Calculated properties

With r2SCAN+U, we obtain for TbCrO4 (space group I41/a) a Néel temperature excluding 4f moments of 5.9 K, a mean-field transition temperature TMF without 4f moments of 8.3 K, a θCW without 4f moments of 6.3 K, a spin wave (SW) bandwidth WSW of 9.5 meV, a maximum magnon velocity v_max of 0.67 km/s and a magnon velocity (minimum) of 0.54 km/s.
With r2SCAN, we obtain for holmium cobalt silicide (HoCoSi) (space group Pnma) (remark: The state that began with all its spins parallel has moments of quite other sizes, and lies 29 meV per spin above this order in r2SCAN, which is far less than in the model. So its spins don't follow the model, and none of these values can be relied on) a Néel temperature excluding 4f moments of 222 K, a mean-field transition temperature TMF without 4f moments of 301 K, a θCW without 4f moments of -214 K, a spin wave (SW) bandwidth WSW of 358 meV and a maximum magnon velocity v_max of 87 km/s.
With r2SCAN, we obtain for strontium terbium iron oxide (SrTb2Fe2O7) (space group P42/mnm) a Néel temperature excluding 4f moments of 564 K, a mean-field transition temperature TMF without 4f moments of 1060 K, a θCW without 4f moments of -1020 K, a spin wave (SW) bandwidth WSW of 119 meV, a maximum magnon velocity v_max of 44 km/s and a magnon velocity (minimum) of 0.95 km/s.